TM gives monoclinic Al1 Ga3 N1 P3 in Pm (remark: doubtful: the cell isn't fully relaxed) a unit cell volume of 138.8 Å³, a number of atoms in the cell of 8 and a volume per atom of 17.35 Å³.